Simulation summary

1. PbC₁₂N₄H₁₀Br₂ (P-1, no. 2), oxygen on the nitrogen site (ON), 2i Wyckoff site with reduced coordinates (0.49, 0.56, 0.47): r²SCAN+rVV10 with HSE06 band edges (remark: further charges may be stable) zero-phonon energy for electron capture at a centre of charge +1 1.69 eV, classical barrier for electron capture by multiphonon emission at a center of charge +1 0.03 eV
2. Pb3GeO5 (P21), V on Ge's site: r²SCAN with HSE06 band edges (remark: further charges may be stable) zero-phonon line energy E_ZPL for capture of a hole by the defect with charge 0 2.39 eV, lattice relaxation energy for hole capture by the 0 charge state 0.82 eV, mean energy of the phonons coupled to hole capture by a centre of charge 0 74 meV, classical barrier for nonradiative hole capture in charge state 0 0.75 eV, emission peak energy for radiative hole capture in charge state 0 1.57 eV, photoluminescence linewidth at 300 K for recombination of a valence-band hole with the defect in charge state 0 0.61 eV
3. Rb₄ThMo₄O₁₆ (C2/c, no. 15), molybdenum-on-thorium antisite defect (MoTh): r²SCAN with HSE06 band edges zero-phonon line energy E_ZPL for capture of a hole by the defect with charge 0 2.94 eV, lattice relaxation energy for hole capture by the 0 charge state 0.77 eV, mean energy of the phonons coupled to hole capture by a centre of charge 0 89 meV, classical barrier for nonradiative hole capture in charge state 0 1.51 eV, emission peak energy for radiative hole capture in charge state 0 2.16 eV, photoluminescence linewidth at 300 K for recombination of a valence-band hole with the defect in charge state 0 0.64 eV
4. CuAsO4 (C2/m), C on O's site, site 4i at 0.44 0 0.14: r²SCAN+rVV10 with HSE06 band edges (remark: further charges may be stable) zero-phonon line energy E_ZPL for capture of a hole by the defect with charge +1 1.15 eV, lattice relaxation energy for hole capture by the +1 charge state 0.38 eV, mean energy of the phonons coupled to hole capture by a centre of charge +1 41 meV, lower bound to the Huang-Rhys S factor for hole capture at a centre in charge state +1 9.4, classical barrier for nonradiative hole capture in charge state +1 0.38 eV, emission peak energy for radiative hole capture in charge state +1 0.77 eV
5. Ba2SrTeO6 (R-3), F on O's site: r²SCAN with HSE06 band edges zero-phonon line energy E_ZPL for capture of a hole by the defect with charge -1 3.52 eV, lattice relaxation energy for hole capture by the -1 charge state 1.49 eV, mean energy of the phonons coupled to hole capture by a centre of charge -1 53 meV, lower bound to the Huang-Rhys S factor for hole capture at a centre in charge state -1 28.4, emission peak energy for radiative hole capture in charge state -1 2.02 eV
6. beta-Ga₂O₃ (C2/m, no. 12), iridium on the gallium site (IrGa), 4i Wyckoff site with reduced coordinates (0.34, 0, 0.19): r²SCAN with HSE06 band edges (remark: further charges may be stable) zero-phonon line energy E_ZPL for capture of a hole by the defect with charge 0 2.43 eV, lattice relaxation energy for hole capture by the 0 charge state 0.72 eV, mean energy of the phonons coupled to hole capture by a centre of charge 0 78 meV, lower bound to the Huang-Rhys S factor for hole capture at a centre in charge state 0 9.2, emission peak energy for radiative hole capture in charge state 0 1.71 eV
7. SrYAuSe₃ (Pnma, no. 62), selenium vacancy (VSe), 4c site (0.24, 0.25, 0.34): r²SCAN+rVV10 with HSE06 band edges (remark: further charges may be stable) zero-phonon line energy E_ZPL for capture of a hole by the defect with charge -2 1.62 eV, lattice relaxation energy for hole capture by the -2 charge state 0.40 eV, mean energy of the phonons coupled to hole capture by a centre of charge -2 18 meV, lower bound to the Huang-Rhys S factor for hole capture at a centre in charge state -2 23.0, classical barrier for nonradiative hole capture in charge state -2 0.92 eV, emission peak energy for radiative hole capture in charge state -2 1.22 eV
8. Mg₂ZnN₂ (I4/mmm, no. 139), nitrogen vacancy (VN): r²SCAN with HSE06 band edges (remark: further charges may be stable) zero-phonon energy for electron capture at a centre of charge +2 0.91 eV, Franck–Condon relaxation energy on electron trapping by the +2 charge state 0.31 eV, mean phonon energy ħω for electron capture at q = +2 50 meV, Huang–Rhys factor (lower bound) for electron capture in the +2 charge state 6.2, classical barrier for electron capture by multiphonon emission at a center of charge +2 0.29 eV, emission maximum assuming radiative electron capture by a center of charge +2 0.60 eV
9. Hf₃O₃N₂ (Cm, no. 8), aluminum on the hafnium site (AlHf), site 2a: 0 0 0: r²SCAN with HSE06 band edges (remark: further charges may be stable) zero-phonon energy for electron capture at a centre of charge 0 3.95 eV, Franck–Condon relaxation energy on electron trapping by the 0 charge state 0.92 eV, mean phonon energy ħω for electron capture at q = 0 56 meV, Huang–Rhys factor (lower bound) for electron capture in the 0 charge state 16.5, classical barrier for electron capture by multiphonon emission at a center of charge 0 2.48 eV, emission maximum assuming radiative electron capture by a center of charge 0 3.02 eV
10. diopside (CaMgSi₂O₆), nitrogen on the oxygen site (NO), Wyckoff site 8f, x = 0.15, y = 0.02, z = 0.0: r²SCAN with HSE06 band edges zero-phonon energy for electron capture at a centre of charge 0 4.79 eV, Franck–Condon relaxation energy on electron trapping by the 0 charge state 1.47 eV, mean phonon energy ħω for electron capture at q = 0 79 meV, Huang–Rhys factor (lower bound) for electron capture in the 0 charge state 18.6, emission maximum assuming radiative electron capture by a center of charge 0 3.32 eV
11. CaBi₂O₄ (C2/m, no. 12), hydrogen in an interstitial position (Hᵢ): r²SCAN with HSE06 band edges (remark: further charges may be stable) zero-phonon line energy E_ZPL for capture of a hole by the defect with charge 0 2.70 eV, lattice relaxation energy for hole capture by the 0 charge state 1.06 eV, mean energy of the phonons coupled to hole capture by a centre of charge 0 45 meV, lower bound to the Huang-Rhys S factor for hole capture at a centre in charge state 0 23.7, classical barrier for nonradiative hole capture in charge state 0 0.64 eV, emission peak energy for radiative hole capture in charge state 0 1.64 eV
12. high-temperature La₂WO₆, nickel on the tungsten site (NiW), 4b (0.17, 0.73, 0.99): r²SCAN with HSE06 band edges (remark: further charges may be stable) zero-phonon energy for electron capture at a centre of charge 0 2.66 eV, Franck–Condon relaxation energy on electron trapping by the 0 charge state 0.86 eV, mean phonon energy ħω for electron capture at q = 0 63 meV, Huang–Rhys factor (lower bound) for electron capture in the 0 charge state 13.6, classical barrier for electron capture by multiphonon emission at a center of charge 0 0.95 eV, emission maximum assuming radiative electron capture by a center of charge 0 1.81 eV
13. Lu6Ge4O17 (P2/c), Sb on Ge's site, site 4g at 0.28 0.08 0.23: r²SCAN with HSE06 band edges (remark: further charges may be stable) zero-phonon line energy E_ZPL for capture of a hole by the defect with charge -1 3.29 eV, lattice relaxation energy for hole capture by the -1 charge state 1.99 eV, mean energy of the phonons coupled to hole capture by a centre of charge -1 29 meV, lower bound to the Huang-Rhys S factor for hole capture at a centre in charge state -1 69.8, classical barrier for nonradiative hole capture in charge state -1 0.21 eV, emission peak energy for radiative hole capture in charge state -1 1.30 eV
14. yttrium aluminum garnet (Y₃Al₅O₁₂), zirconium on the aluminum site (ZrAl), site 16a: 0 0 0: r²SCAN with HSE06 band edges (remark: further charges may be stable) zero-phonon line energy E_ZPL for capture of a hole by the defect with charge 0 5.32 eV, lattice relaxation energy for hole capture by the 0 charge state 1.08 eV, mean energy of the phonons coupled to hole capture by a centre of charge 0 77 meV, lower bound to the Huang-Rhys S factor for hole capture at a centre in charge state 0 14.0, classical barrier for nonradiative hole capture in charge state 0 4.13 eV, emission peak energy for radiative hole capture in charge state 0 4.23 eV
15. RbTi₂Br₉ (P2/c, no. 13), hydrogen in an interstitial position (Hᵢ): r²SCAN+rVV10 with HSE06 band edges zero-phonon line energy E_ZPL for capture of a hole by the defect with charge 0 1.87 eV, lattice relaxation energy for hole capture by the 0 charge state 0.34 eV, emission peak energy for radiative hole capture in charge state 0 1.53 eV, photoluminescence linewidth at 300 K for recombination of a valence-band hole with the defect in charge state 0 0.32 eV
16. Ba₂InTaO₆ (Fm-3m, no. 225), nitrogen on the oxygen site (NO): r²SCAN with HSE06 band edges zero-phonon energy for electron capture at a centre of charge 0 3.93 eV, Franck–Condon relaxation energy on electron trapping by the 0 charge state 1.19 eV, mean phonon energy ħω for electron capture at q = 0 49 meV, Huang–Rhys factor (lower bound) for electron capture in the 0 charge state 24.1, classical barrier for electron capture by multiphonon emission at a center of charge 0 1.57 eV, emission maximum assuming radiative electron capture by a center of charge 0 2.74 eV